Q: What does r2SCAN give for a (10$\bar{1}$0)-oriented surface of Hg (space group P6/mmm) (outermost layer Hg, subsurface Hg)?
A: The scalar surface stress ½ Tr f (positive if tensile) is 0.0 N/m.

Q: What does r2SCAN give for the (001) surface of AgRuO4 (space group I41/a) (ending in 2 O over AgRu, pattern: 1 of 2 that end so)?
A: The scalar surface stress ½ Tr f (positive if tensile) is 0.8 N/m.

Task: estimate the r2SCAN result for a (10$\bar{1}$0)-oriented surface of h-InYO$_{3}$ (outermost layer O, subsurface YInO, O and InYO3).
Answer: scalar surface stress ½ Tr f (positive if tensile) 0.8 N/m

Q: What does r2SCAN give for a (01$\bar{1}$8)-oriented surface of Sc-Pd-Au-Zn compound Sc$_{4}$Pd$_{2}$AuZn (space group R$\bar{3}$m) (outermost layer Pd, subsurface Sc$_{4}$AuZn)?
A: The scalar surface stress ½ Tr f (positive if tensile) is 1.6 N/m.

Q: What does r2SCAN give for a (100)-oriented surface of Ag$_{3}$PS$_{4}$ (space group Pmn2$_{1}$) (outermost layer AgS, subsurface AgPS$_{2}$)?
A: The scalar surface stress ½ Tr f (positive if tensile) is 0.1 N/m.

Task: estimate the r2SCAN result for a (011)-oriented surface of KH$_{3}$S$_{2}$O$_{8}$ (space group P2$_{1}$/c) (outermost layer H, subsurface 2 O and H).
Answer: scalar surface stress ½ Tr f (positive if tensile) 0.1 N/m

Q: What does r2SCAN+rVV10 give for a (010)-oriented surface of C$_{4}$H$_{7}$InO$_{5}$ (space group Cmcm) (outermost layer 2 H (out of C$_{2}$H$_{2}$), subsurface 2 C (out of C$_{2}$H$_{2}$), 4 H, H, 2 C, 4 O, O, 2 H (out of C$_{2}$H$_{2}$), 2 In, 2 C (out of C$_{2}$H$_{2}$) and 4 H)?
A: The scalar surface stress ½ Tr f (positive if tensile) is 0.0 N/m.

Task: estimate the r2SCAN+rVV10 result for a (0001)-oriented surface of A7 Sb (outermost layer Sb, subsurface Sb).
Answer: scalar surface stress ½ Tr f (positive if tensile) 1.2 N/m

Task: estimate the r2SCAN result for the (100) surface of Rh2ZnGe (space group Fm-3m) (ending in half a plane of ZnGe over 2 Rh).
Answer: scalar surface stress ½ Tr f (positive if tensile) 2.4 N/m

Task: estimate the r2SCAN result for a (001)-oriented surface of lithium niobium oxide (Li$_{5}$NbO$_{5}$) (space group C2/m) (outermost layer a half layer of Li, subsurface Li and O).
Answer: scalar surface stress ½ Tr f (positive if tensile) 0.2 N/m

Q: What does r2SCAN give for a (010)-oriented surface of barium lanthanum silicide (BaLaSi$_{2}$) (space group Cmcm) (outermost layer Ba, subsurface 2 Si)?
A: The scalar surface stress ½ Tr f (positive if tensile) is 0.8 N/m.

Q: What does r2SCAN+U give for a (010)-oriented surface of MgV$_{2}$O$_{10}$P$_{2}$ (space group P2$_{1}$/c) (outermost layer a half layer of O, subsurface V)?
A: The scalar surface stress ½ Tr f (positive if tensile) is 1.3 N/m.

Task: estimate the r2SCAN result for a (010)-oriented surface of Sn$_{2}$IF$_{3}$ (space group Cmcm) (outermost layer a half layer of I, subsurface 2 Sn).
Answer: scalar surface stress ½ Tr f (positive if tensile) 0.1 N/m

Task: estimate the r2SCAN result for the (100) surface of YAgSe2 (space group P-421m) (ending in Se over YAg).
Answer: scalar surface stress ½ Tr f (positive if tensile) 0.7 N/m

Q: What does r2SCAN+rVV10 give for a (011)-oriented surface of potassium palladium selenide (K$_{2}$PdSe$_{2}$) (space group Immm) (outermost layer K, subsurface Se)?
A: The scalar surface stress ½ Tr f (positive if tensile) is 0.4 N/m.

Task: estimate the r2SCAN result for a (001)-oriented surface of Sc-Rh-In compound ScRh$_{4}$In$_{3}$ (space group I4/mmm) (outermost layer a half layer of In, subsurface 2 Rh).
Answer: scalar surface stress ½ Tr f (positive if tensile) 2.6 N/m